Computed values

RbCmSe2 (space group R-3m) by r2SCAN+rVV10 -> Rb-site Vzz -4.82 ×10²¹ V/m², asymmetry parameter of the electric field gradient at Rb 0.00, modulus of the rubidium nuclear quadrupole coupling e²Qq/h 15.6 MHz, highest nuclear quadrupole resonance frequency of rubidium 7.78 MHz, Se-site Vzz -0.171 ×10²¹ V/m², asymmetry parameter of the electric field gradient at Se 0.30
cubic Rb2TiBr6 (rubidium hexabromotitanate(IV)) (space group Fm-3m) by r2SCAN+rVV10 -> Rb-site Vzz 0.00 ×10²¹ V/m², Ti-site Vzz 0.00 ×10²¹ V/m², Br-site Vzz 17.5 ×10²¹ V/m², asymmetry parameter of the electric field gradient at Br 0.00, modulus of the bromine nuclear quadrupole coupling e²Qq/h 131 MHz, highest nuclear quadrupole resonance frequency of bromine 65.3 MHz
hexagonal VAuS2 (space group P6_3/mmc) by DFT-r2SCAN -> V-site Vzz -4.07 ×10²¹ V/m², asymmetry parameter of the electric field gradient at V 0.49, modulus of the vanadium nuclear quadrupole coupling e²Qq/h 5.12 MHz, highest nuclear quadrupole resonance frequency of vanadium 1.07 MHz, S-site Vzz 5.00 ×10²¹ V/m², asymmetry parameter of the electric field gradient at S 0.07
tetragonal Sn3Pd12Ca (space group P4/mmm) by DFT-r2SCAN -> Ca-site Vzz 0.25 ×10²¹ V/m², asymmetry parameter of the electric field gradient at Ca 0.00, modulus of the calcium nuclear quadrupole coupling e²Qq/h 0.245 MHz, highest nuclear quadrupole resonance frequency of calcium 0.052 MHz
hexagonal Zn3PdY3Si2 (space group P-62m) by DFT-r2SCAN -> Zn-site Vzz -3.94 ×10²¹ V/m², asymmetry parameter of the electric field gradient at Zn 0.41, modulus of the zinc nuclear quadrupole coupling e²Qq/h 11.6 MHz, highest nuclear quadrupole resonance frequency of zinc 3.39 MHz, Si-site Vzz -3.55 ×10²¹ V/m², asymmetry parameter of the electric field gradient at Si 0.00
tetragonal Bi2Sc4N (space group I4/mmm) by DFT-r2SCAN -> Bi-site Vzz -4.42 ×10²¹ V/m², asymmetry parameter of the electric field gradient at Bi 0.00, modulus of the bismuth nuclear quadrupole coupling e²Qq/h 45.1 MHz, highest nuclear quadrupole resonance frequency of bismuth 7.52 MHz, N-site Vzz 1.46 ×10²¹ V/m², asymmetry parameter of the electric field gradient at N 0.00
monoclinic Zn3CaO4 (space group Cm) by DFT-r2SCAN -> Ca-site Vzz -2.07 ×10²¹ V/m², asymmetry parameter of the electric field gradient at Ca 0.27, modulus of the calcium nuclear quadrupole coupling e²Qq/h 2.04 MHz, highest nuclear quadrupole resonance frequency of calcium 0.434 MHz
monoclinic C6H9NO6 (space group Cc) by r2SCAN+rVV10 -> N-site Vzz -2.50 ×10²¹ V/m², asymmetry parameter of the electric field gradient at N 0.17, modulus of the nitrogen nuclear quadrupole coupling e²Qq/h 1.23 MHz, highest nuclear quadrupole resonance frequency of nitrogen 0.978 MHz